Computed values

- lithium erbium tetraphosphate (C2/c, No. 15): r2SCAN elastic tensor component C46 0.4 GPa
- α-cristobalite beryllium difluoride (P41212, No. 92), (001) slab, d_slab = 5.0 Å: HSE12 computed direct gap Eg,dir 9.839 eV